Simulation summary

With r2SCAN, we obtain for Ca2Rh4SnGe3 in P-4m2 a bulk modulus of 123 GPa.

Calculations on chalcopyrite ZnSiN2 with PBEsol yield a bulk modulus of 212 GPa.

Calculations on Y4Sn2Sb in I-42d with r2SCAN yield a bulk modulus of 65 GPa.

Calculations on Ca2P in Fm-3m with r2SCAN+rVV10 yield a bulk modulus of 50 GPa.